DFT results

formula & symmetry & method & density ρ [g/cm3] \\
\hline
YbAu3Al7 & R-3c & r2SCAN & 8.05 \\